| compound | symmetry | case | functional | remark | result |
|---|---|---|---|---|---|
| orthorhombic B1 C14 N1 Si16 | Pmm2 | carriers: holes | HSE06 hybrid DFT | or more | HSE06-calculated hole mass mh along the highest-mass direction 50 m₀ |
| monoclinic Ni1 P2 Se6 | C2 | - | r2SCAN+rVV10 | - | cell volume per atom 23.4 Å3/atom |
| orthorhombic BaNiO2 (barium nickel oxide) | Cmcm | Ba-site La (La_Ba) | DD-RSH-CAM | - | trap level Et − Ev (1+/0) 1.76 eV; trap depth Ec − Et (1+/0) 2.80 eV |
| tetragonal Ge1 Pd5 Sb1 | P4/mmm | - | optB88-vdW | - | mean density of states in a window of roughly ±0.2 eV centred on EF 0.394 states/eV per atom |